Within r²SCAN, NiRhIr4 [P4/mmm] is found to have a conventional cell volume (Z = 1) of 81.24 Å³. Within PET-OMAD-S (machine-learned potential), Hf5NbAu2 [P-4m2] is found to have a unit cell volume of 154.6 Å³ and a number of formula units Z of 1.